r²SCAN+DMFT at 600 K with U = 8 eV, paramagnetic predicts that CrTiO4 (Cmmm) (u: 8.0, double counting: following, bands: r2scan, kelvin: 600) has a DMFT gap in the paramagnetic phase of 0.0 eV, a largest long-lived local moment along one axis in paramagnetic DMFT of 1.98 μ_B and a largest equal-time local moment ⟨m_z²⟩^(1/2) from dynamical mean-field theory (DMFT) of 2.32 μ_B.